At the DFT-PBE level, Ru3Rh3Sn2B (space group P-62m) shows a total magnetic moment per atom of 0.0 Bohr magnetons per atom.

According to DFT-r2SCAN, BeSO4 (space group Pc) has a total magnetic moment per atom of 0.0 Bohr magnetons per atom.

According to DFT-r2SCAN, ScPdZn intermetallic (space group #63) has a total magnetic moment per atom of 0.0 Bohr magnetons per atom.

At the DFT-HSE06 level, BiHf<sub>2</sub>O<sub>3</sub>F<sub>5</sub> (space group #8) shows a total magnetic moment per atom of 0.0 Bohr magnetons per atom.

According to DFT-r2SCAN, Pd6SnBi2 (space group I4mm) has a total magnetic moment per atom of 0.0 Bohr magnetons per atom.

According to r2SCAN+rVV10, NaHgBS<sub>3</sub> (space group #188) has a total magnetic moment per atom of 0.0 Bohr magnetons per atom.

According to DFT-r2SCAN, the lanthanum carbide La<sub>4</sub>C<sub>3</sub> (space group #220) has a total magnetic moment per atom of 0.0 Bohr magnetons per atom.

At the DFT-r2SCAN level, AgBe2AlS4 (space group R3m) shows a total magnetic moment per atom of 0.0 Bohr magnetons per atom.

At the r2SCAN+rVV10 level, zircon-type LuVO4 (space group I41/amd) shows a total magnetic moment per atom of 0.0 Bohr magnetons per atom.

At the DFT-r2SCAN level, Rb<sub>2</sub>O<sub>3</sub>(ClO<sub>4</sub>) (space group #31) (remark: the magnetic order is undecided) shows a total magnetic moment per atom of 0.1 Bohr magnetons per atom.

According to r2SCAN+rVV10, the cesium potassium platinum phosphide CsKPtP<sub>2</sub> (space group #63) has a total magnetic moment per atom of 0.0 Bohr magnetons per atom.

According to DFT-r2SCAN, the lithium silver fluoride LiAgF<sub>4</sub> (space group #82) has a total magnetic moment per atom of 0.0 Bohr magnetons per atom.

According to r2SCAN+U+rVV10, alpha-NaMnO<sub>2</sub> (space group #12) has a total magnetic moment per atom of 0.0 Bohr magnetons per atom.

According to r2SCAN+U+rVV10, the manganese tin bromide Mn<sub>2</sub>SnBr<sub>6</sub> (space group #58) has a total magnetic moment per atom of 0.0 Bohr magnetons per atom.

At the r2SCAN+rVV10 level, Y<sub>2</sub>RuIn intermetallic (space group #123) shows a total magnetic moment per atom of 0.0 Bohr magnetons per atom.

At the DFT-PBE level, KBeAlF6 (space group F-43m) shows a total magnetic moment per atom of 0.0 Bohr magnetons per atom.